GGA-PBEsol run on tetragonal GeSi9 in I-4, tetragonal finished: unit cell volume = 407.5 Å³, number of formula units Z = 2
GGA-PBEsol run on MgZnSe2 in R3m finished: unit cell volume (hexagonal axes, 12 atoms) = 290.5 Å³, volume per atom = 24.20 Å³
r²SCAN run on tetragonal CrHf8 in I4/mmm, tetragonal finished: unit cell volume (Z = 2) = 379.3 Å³
HSE06+D3 run on monoclinic GeS3Sn in P21/c, monoclinic finished: unit cell volume = 464.8 Å³, number of atoms in the cell = 20